Formula & Symmetry & Method & Shortest wavelength with anomalous dispersion in a waveguide [nm] \\
\hline
Ag2SiO3 & P212121 & MPB, on r2SCAN with the gap of HSE06 & 894 \\